When Sr₃Sc(BO₃)₃ in R3̄ is calculated with DFT (r2SCAN), the isochoric specific heat capacity (298 K) is 0.557 J g⁻¹ K⁻¹.
When Ba2SiSe4 in P21/m is calculated with r2SCAN+rVV10, the isochoric specific heat capacity (298 K) is 0.265 J g⁻¹ K⁻¹.
When AlPoBr in P2₁/c is calculated with r2SCAN+rVV10, the isochoric specific heat capacity (298 K) is 0.221 J g⁻¹ K⁻¹.
We ran DFT (r2SCAN) on Y₂ZnS₄ in Fd3̄m and found that its isochoric specific heat capacity (298 K) is 0.433 J g⁻¹ K⁻¹.
We ran DFT (r2SCAN) on La₄Si₂O₇S₃ in I4₁/amd and found that its isochoric specific heat capacity (298 K) is 0.377 J g⁻¹ K⁻¹.
We ran r2SCAN+rVV10 on BaSbSe₂F in P1̄ and found that its isochoric specific heat capacity (298 K) is 0.273 J g⁻¹ K⁻¹.
When NaBa₄B₃N₆ in Im3̄m is calculated with DFT (r2SCAN), the isochoric specific heat capacity (298 K) is 0.385 J g⁻¹ K⁻¹.
We ran r2SCAN+rVV10 on MgGeO₃ in P2₁/m and found that its isochoric specific heat capacity (298 K) is 0.607 J g⁻¹ K⁻¹.